{"compound": "As8Te3", "space_group": "R-3m", "method": "r²SCAN", "mass per unit volume [g cm⁻³]": 5.80, "energy of cohesion [eV per atom]": 2.65, "electronic density of states at the Fermi level N(E_F) [per eV per atom]": 0.09}